Simulation summary

When Al$_{3}$Nb$_{2}$Pt in P3m1 is calculated with DFT-PBEsol, the DOS near E$_{F}$ (about ±0.2 eV) is 0.711 states/eV per atom.
We ran PBEsol+SOC on PtPd2Cu in P4/mmm and found that its DOS near E$_{F}$ (about ±0.2 eV) is 0.990 states/eV per atom and its average Fermi velocity is 3.588 10⁵ m/s.
When LiMg$_{2}$Ni in P4/mmm (fixed Mg$_{2}$PdNi cell) is calculated with DFT (LDA), the DOS near E$_{F}$ (about ±0.2 eV) is 0.435 states/eV per atom and the highest spin moment of any atom is 0.000 μB.
Experiment gives CrS (monoclinic, C2/c) an ordered moment of 3.4 μB (for Cr, neutron diffraction). When chromous sulfide in P6$_{3}$/mmc is calculated with hybrid DFT (HSE06) (remark: not the ground state), the DOS near E$_{F}$ (about ±0.2 eV) is 0.304 states/eV per atom, the degree of spin polarisation around E$_{F}$ is 20.99 % and the highest spin moment of any atom is 3.259 μB.
When V4C3O in Cmmm is calculated with r²SCAN+rVV10, the DOS near E$_{F}$ (about ±0.2 eV) is 0.457 states/eV per atom.
When 1T-platinum ditelluride is calculated with SCAN+rVV10, the DOS near E$_{F}$ (about ±0.2 eV) is 0.384 states/eV per atom and the average Fermi velocity is 5.850 10⁵ m/s.
We ran v2-sregTM on AsGa$_{4}$NP$_{2}$ in Amm2 and found that its DOS near E$_{F}$ (about ±0.2 eV) is 0.073 states/eV per atom.
We ran DFT (r2SCAN) on the (110) surface of Ag7In3 in C2/m (8.1 Å film) (remark: doubtful) and found that its DOS near E$_{F}$ (about ±0.2 eV) is 0.283 states/eV per atom.
When La$_{3}$OSn in Pm$\bar{3}$m (under biaxial strain of -0.8% in the (001) plane) is calculated with WC, the DOS near E$_{F}$ (about ±0.2 eV) is 1.004 states/eV per atom.
When PdPt$_{5}$ in P4/mmm is calculated with DFT (LDA), the DOS near E$_{F}$ (about ±0.2 eV) is 1.825 states/eV per atom.
When B$_{4}$VZr$_{2}$ in Immm is calculated with TM, the DOS near E$_{F}$ (about ±0.2 eV) is 0.432 states/eV per atom.
When GeSc$_{2}$Te$_{4}$ in R$\bar{3}$m is calculated with rev-vdW-DF2, the DOS near E$_{F}$ (about ±0.2 eV) is 1.023 states/eV per atom and the ΔE relative to R3m is 584.8 meV per atom.